Calculations on pyrochlore Y2Ge2O7 (space group No. 227) (temperature: 300, grain: 20, mass of: O, mass: 16.5) with Boltzmann equation in the hybrid HSE06, with O's mass set to 16.5 yield a κl,avg (grain size 20 nm, T = 300 K, BTE/HSE06, mass of one species changed) of 2.79 W/m·K.